Simulation summary

Cd2Zn (Fm-3m); the relaxation of a second structure type (r2SCAN); ΔEg^DFT (initial phase → rutile phase): 0.00 eV; (V_rutile − V_initial)/V_initial: 15.7 %